First-principles data

Calculations on a freestanding sheet of Pb1 Se2 Sn1 (two layers, turned 180°, Pb over a deeper Se) with r2SCAN yield a DOS within ~0.2 eV of EF of 0.282 states/eV per atom.
With r2SCAN shifted to the HSE06 gap, we obtain for trigonal Cs2 Na12 S7 (P-3, no. 147) an absorption threshold for vertical transitions at α = 1 μm⁻¹ of 3.31 eV, a theoretical excess of the optical onset over the energy gap of 0.47 eV, an absorption threshold for vertical transitions at α = 10 μm⁻¹ of 4.28 eV, a direct optical absorption coefficient α at λ = 589 nm of 0.00 per μm and a maximum theoretical PV efficiency for a 0.5-micrometer-thick absorber (direct absorption only) of 2.8 %.
In experiments on unstrained TaSe2 (2H, P63/mmc), the band gap is 0 eV (a metal, no gap). Calculations on 6R-tantalum(IV) selenide (+1% uniaxial strain along [11-20], other dimensions held) with HSE06+D3(BJ) yield a theoretical Eg of 0.00 eV.
With r2SCAN+U, we obtain for La2FeSbO7 (Imma) (at 300 K) a 50% thermal conductivity accumulation frequency of 63 1/cm and a 90% thermal conductivity accumulation frequency of 246 1/cm.
Calculations on orthorhombic Ge1 Pt1 Zr1 (Pnma, no. 62) with r2SCAN yield a Zr 4d projected DOS at the Fermi level (states/eV per Zr atom) of 0.13, a Pt 5d projected DOS at the Fermi level (states/eV per Pt atom) of 0.040, a Ge 4s projected DOS at the Fermi level (states/eV per Ge atom) of 0.001 and a Ge 4p projected DOS at the Fermi level (states/eV per Ge atom) of 0.022.
Calculations on Y8ZnSe4S3 (R-3m) with r2SCAN yield a DOS at the Fermi level of 0.49 per eV per atom.
With r2SCAN, we obtain for LiMgPdSn-type TiFeCoAl (remark: signs depend on the cell's orientation) a piezoelectric stress constant (e14) of -0.39 C m⁻².
Calculations on Sr2Ca2As2O (I4/mmm) with HSE06 yield a theoretical Eg of 1.75 eV.
With r2SCAN, we obtain for tetragonal Mo2 Nb1 (I4/mmm, no. 139) a Vzz(Nb) of 0.46 ×10²¹ V/m², a Nb quadrupolar asymmetry parameter ηQ of 0.00, a magnitude of e²qQ/h at the Nb site of 3.53 MHz, a highest-frequency Nb NQR line of 0.589 MHz and a Vzz(Mo) of -0.03 ×10²¹ V/m².
With SevenNet-0 (machine-learned potential), we obtain for hexagonal Bi2 Mg1 N1 (P63/mmc, no. 194) an elastic constant C44 of 14.26 GPa, a νH of 0.361, a polycrystalline longitudinal sound velocity of 3.055 km s⁻¹, a transverse elastic wave velocity in the polycrystal of 1.426 km s⁻¹ and a θD^el of 172.0 K.
With PBEsol, we obtain for CoCuSn6 (R-3) (remark: without LO-TO splitting) a highest-frequency Γ mode without LO–TO splitting of 247 1/cm.
With HSE06 + spin-orbit coupling, we obtain for holes in the valence band of monoclinic C3 K1 N3 O4 (C2/m, no. 12) a thermopower S with 1e+18 carriers/cm³ at 900 K of 660 uV/K, a thermopower S with 1e+19 carriers/cm³ at 900 K of 462 uV/K, a thermopower S with 1e+20 carriers/cm³ at 900 K of 268 uV/K and a thermopower S with 1e+21 carriers/cm³ at 900 K of 96 uV/K.
With r2SCAN+rVV10, we obtain for tetragonal Si3Ge(112) [diamond structure (110)] on cubic ZnS(110) a separation work of 2.00 J/m^2 and a minimum distance across the interface of 2.25 Å.
With r2SCAN+rVV10, we obtain for triclinic C14H32N6 (P-1, no. 2) an electron effective mass me* (10° off the b-axis) of 0.89 mₑ, an electron effective mass at 9° from the normal to the bc plane of 2.2 mₑ and an effective mass of electrons at an angle of 6° to the normal of the ab plane of 4.3 mₑ.
With PBEsol, we obtain for trigonal Ba1 Ni1 O2 (P3121, no. 152) (spins parallel) a largest local magnetic moment (spin contribution) of 1.410 Bohr magnetons.
With r2SCAN+rVV10, we obtain for tetragonal CoSn2(110) on hexagonal SrPd5(10-10) a separation work of 3.44 J/m^2, a minimum interfacial distance of 2.52 Å and a contact potential difference V_CPD of -0.98 eV.